First-principles data

r2SCAN+U gives PbCu₂(SeO₃)₂Br₂ (Cmcm, no. 63) a unit cell volume (52 atoms) of 928.2 Å³ and a volume per atom of 17.85 Å³.
PBEsol gives MoPdSi (F-43m) a unit cell volume of 200.7 Å³ and a number of formula units Z of 4.
HSEsol gives Cs₁₆Ag₈In₇BrCl₄₈ (I4/mmm, no. 139) a unit cell volume of 4538 Å³ and a number of formula units Z of 2.
r2SCAN gives Zr2CN (P3m1) a unit cell volume of 151.2 Å³ and a number of formula units Z of 3.